Calculated properties

- CaMg2P2 (#164), (01-12)-oriented surface: DFT-r2SCAN surface energy 0.9 J m⁻²
- Zr3Mn2Au (#123): DFT-r2SCAN magnetic moment on the manganese atom 3.72 μ_B
- BaSrSiS4 (#11), 300 K: r²SCAN+rVV10 cubic anharmonic force as a percentage of the harmonic force at classical thermal displacements 17, percentage contribution of four-phonon processes to the scattering of heat-carrying phonons 31, percentage of κ_lat carried by phonon coherences 25
- AgAsS (#62): SOGGA11-X (remark: doubtful) calculated widest DOS gap near the Fermi level EF 2.538 eV, calculated energy gap between occupied and unoccupied states 2.538 eV
- Pd2IrSe2 (#72), 193Ir Mössbauer spectrum: DFT-r2SCAN Ir IS vs. Ir metal -1.13 mm/s
- La2PdGa7 (#115): DFT-r2SCAN Im ε_inter at ħω = 3 eV 15, Im ε_inter at ħω = 5 eV 8.6
- YSc (Cm): DFT-r2SCAN atomic volume 29 Å^3/atom
- Ca3ScSn12 (#123): DFT-r2SCAN Fermi-level density of states g(EF) in the presence of SOC 0.33 per eV per atom
- Ba2SnO4(001) on top of cubic SrZrO3(100): r²SCAN+rVV10 with HSE06 band edges valence band lineup (Ba2SnO4 measured from SrZrO3) -0.256 eV, conduction band lineup (Ba2SnO4 measured from SrZrO3) -0.683 eV
- WMo3Se2S6 (#187), 600 K: r²SCAN+rVV10 ω at 50% κph accumulation 105 cm-1, ω at 90% κph accumulation 156 cm-1
- As2Se2IBr (#6): HSE06+D3(BJ) ω_max(Γ) of the simulation cell 267.8 cm-1, AsSeBr–AsSeI mixing energy (P21/m endmembers as reference) 0.354 meV/atom
- junction between AlxGa1−xSb (x = 0.4375) and AlSb, coherently strained to (001)-oriented InAs: HSE06 + spin-orbit coupling conduction band lineup (AlSb measured from Al0.4375Ga0.5625Sb) 0.048 eV, valence band lineup (Al0.4375Ga0.5625Sb measured from AlSb) 0.258 eV, calculated band gap of Al0.4375Ga0.5625Sb 1.113 eV, calculated band gap of AlSb 1.419 eV